{"formula": "In2AlGaS6", "sg": "P1", "xc": "PBEsol", "conventional cell volume [Å³]": 237.6, "number of formula units Z": 1}
{"formula": "Sc4AgPb", "sg": "P-6m2", "xc": "SevenNet-0 (machine-learned potential)", "conventional cell volume [Å³]": 138.0, "number of formula units Z": 1, "volume per atom [Å³]": 22.99}
{"formula": "Cs2PbCl2IBr", "sg": "Fmm2", "xc": "BEEF-vdW", "conventional cell volume [Å³]": 1287, "number of formula units Z": 4}
{"formula": "elpasolite Cs2KLuF6", "xc": "HSE06", "conventional cell volume [Å³]": 847.6, "number of formula units Z": 4, "volume per atom [Å³]": 21.19}
{"formula": "KSr2O6I", "sg": "R-3", "xc": "PBEsol+D3(BJ)", "conventional cell volume (hexagonal axes) [Å³]": 445.0, "number of atoms in the cell": 30}
{"formula": "In3GaSbPAs2", "sg": "Cm", "xc": "r2SCAN", "conventional cell volume [Å³]": 445.7, "number of formula units Z": 2, "volume per atom [Å³]": 27.86}
{"formula": "HfNb2P", "sg": "Cmcm", "xc": "PBEsol", "conventional cell volume (16 atoms) [Å³]": 272.0}
{"formula": "Ag2Co3TaO8", "sg": "C2/m", "xc": "PBE+U", "conventional cell volume (Z = 2) [Å³]": 343.3}